Computed values

Compound, Space group, Method, Remark, Total spin moment [μB per formula unit]
MgCu2O3, Imm2, GGA-PBE, another spin order may be lower, 1.74
Nd3S4, I-43d, r²SCAN, 4f moments left out, 0.00